DFT results

Within r2SCAN meta-GGA, a F interstitial defect (F(i)) in BiInO4 (bismuth indium oxide) in Cmmm (remark: with one O atom pushed out of its site, with the framework broken) is found to have a binding energy for single-F insertion of 0.69 eV.